BaSr2Mn2Si4O14 (C2) (at 300 K) was studied in r²SCAN+U, where its cubic anharmonic force as a percentage of the harmonic force at classical thermal displacements equals 14, its percent of heat-carrying phonon scattering due to four-phonon processes equals 6 and its tunnelling contribution as a percentage of thermal conductivity equals 12.